DFT results

r2SCAN+U predicts that the zinc molybdenum oxide Zn2Mo3O8 [#186] has a bulk modulus B of 191 GPa.
r2SCAN meta-GGA gives intermetallic Au8Zn3In2 [#65] a spectral reflectance R(λ) at 450 nm of 71 %, a spectral reflectance R(λ) at 550 nm of 74 %, a spectral reflectance R(λ) at 633 nm of 77 % and a spectral reflectance R(λ) at 650 nm of 79 %.
DFT-LDA gives CoGeSi [#216] (remark: without LO-TO splitting) a highest-frequency Γ mode without LO–TO splitting of 304 1/cm.
r2SCAN+rVV10 predicts that fcc Cu(100) covered by rock-salt ThP(100), fit 2 has a work of separation of 2.08 J/m2, a d_min (film–substrate) of 2.34 angstrom and a Φ(ThP) − Φ(Cu) of -1.70 eV.
r2SCAN meta-GGA gives the calcium ruthenium rhodium phosphide CaRuRhP2 [#119] an optical dielectric constant (real part, 633 nm) of 3.4 and an ε2 at 633 nm of 17.
r2SCAN+rVV10 gives C3H4EuN4O3 [#14] a hole effective density of states (Nv) at 300 K of 2.8e+21 cm^-3 and a ΔE to next VB (same spin) of 0.00 eV.
r2SCAN meta-GGA gives intermetallic Mg3Ir4Sn [#47] a worst-axis ρ0λ of 13.2 ×10⁻¹⁶ Ω m².
DFT-LDA predicts that a Hf substitutional on W in tungsten germanide WGe2 [#139] (1 of 9 replaced) (remark: doubtful: it includes the strain energy of another functional's geometry) has a substitution energy of -1.30 eV.
r2SCAN meta-GGA predicts that Cs2PtI6O18 [#148] has a theoretical minimum vertical gap between the valence and conduction bands of 2.88 eV and a theoretical band gap including spin-orbit coupling of 2.68 eV.
r2SCAN+rVV10 predicts that GaInZnTe3S [#1] has an In NQCC (absolute value) of 36.1 MHz, a frequency of the uppermost In NQR line of 5.91 MHz, a Vzz(Ga) of 1.30 ×10²¹ V/m², an EFG asymmetry parameter η at the Ga site of 0.54, a Ga NQCC (absolute value) of 5.38 MHz and a frequency of the uppermost Ga NQR line of 2.82 MHz.
r2SCAN meta-GGA predicts that Pd5AuIn2 [I4/mmm] has a mean atomic volume of 16.3 Å3/atom.
r2SCAN meta-GGA predicts that intermetallic Ba13Ca2 [#2] has a stiffness coefficient c45 of 0.0 GPa, a stiffness coefficient c46 of 1.2 GPa and a stiffness coefficient c56 of 0.6 GPa.